Simulation summary

formula & method & remark & electronic permittivity of the film along the normal \\
\hline
single-layer GaSe covered by BaF$_{2}$(111) & r²SCAN+rVV10 & this method missed its lab check & 2.30 \\
Pt(100) covered by triclinic HfZrO$_{4}$(101) & r²SCAN+rVV10 & this method missed its lab check & 4.57 \\
IrO$_{2}$(100) covered by Ca(OH)$_{2}$(0001) & r²SCAN+rVV10 & this method missed its lab check & 2.49 \\